| compound | symmetry | case | functional | remark | κ_L along b at 300 K (BTE, HSE06, one element's mass modified) [W/mK] | c-axis κ_L at 300 K (HSE06, phonon BTE, one element's mass modified) [W/mK] |
|---|---|---|---|---|---|---|
| InMg₂N | No. 194 | temperature: 300, mass of: In, mass: 300.0 | Boltzmann equation in the hybrid HSE06, with In's mass set to 300 | without scattering by electrons; metallic, and in good metals electrons carry most of the heat; the lattice part leaves out scattering by electrons, so may be too high | 10.37 | 1.86 |